With r2SCAN, we obtain for cubic CsRbO (F-43m) a unit cell volume of 1611 Å³ and a number of atoms in the cell of 48. With r²SCAN+rVV10, we obtain for hexagonal potassium sulfide (P63/mmc) a volume of the unit cell of 165.5 Å³ and a number of formula units Z of 2. With PET-MAD-S 1.6 (machine-learned potential), we obtain for hexagonal indium antimonide (P63/mmc) a cell volume V (4 atoms) of 114.3 Å³. With r²SCAN+U+rVV10, we obtain for tetragonal Li2CoI4 (I-42m) a unit-cell volume (Z = 2) of 479.5 Å³ and a volume per atom of 34.25 Å³. With PBEsol, we obtain for tetragonal Sc4ZrN4 (I4/m) a unit cell volume (Z = 2) of 227.5 Å³. Calculations on rhombohedral Ga2Sb2Te5 (R3m) with r²SCAN+rVV10 yield a unit cell volume (hexagonal axes) of 864.0 Å³ and a number of atoms in the cell of 27. Calculations on tetragonal NbGeAs (I4mm) with HSE06 yield a cell volume V (Z = 2) of 96.76 Å³. With r2SCAN, we obtain for wurtzite-stannite copper cadmium germanium sulfide (Pmn21) a unit cell volume (16 atoms) of 316.8 Å³ and a volume per atom of 19.80 Å³.